DFT results

We ran GGA-PBEsol on BaLa2Zn2 (Cmmm) and found that its cell volume is 304.8 Å³, its number of formula units Z is 2 and its volume per atom is 30.48 Å³.
We ran r²SCAN on 1T-Li2NiO2 and found that its volume of the unit cell is 41.30 Å³, its number of formula units Z is 1 and its volume per atom is 8.260 Å³.
We ran GGA-PBEsol on Sc2TeSe3 (Cm) and found that its unit-cell volume is 264.6 Å³, its number of formula units Z is 2 and its volume per atom is 22.05 Å³.
When sulphur (S) (P3_221) is calculated with PBE+D3(BJ) (remark: doubtful), the cell volume V is 69.96 Å³, the number of atoms in the cell is 3 and the volume per atom is 23.32 Å³.
We ran r2SCAN+rVV10 on PdScAlTe5 (C2/m) and found that its unit-cell volume is 2770 Å³, its number of formula units Z is 12 and its volume per atom is 28.85 Å³.
When MgIn7La4Pt2Li2 (P1) is calculated with GGA-PBEsol, the volume of the unit cell is 373.1 Å³ and the number of atoms in the cell is 16.
When niobia (Nb2O5) (Cm) is calculated with GGA-PBE, the unit cell volume (Z = 6) is 551.4 Å³.
When ordered In0.75Ga0.25P (P-43m) is calculated with PBE+D3, the cell volume is 197.0 Å³ and the number of atoms in the cell is 8.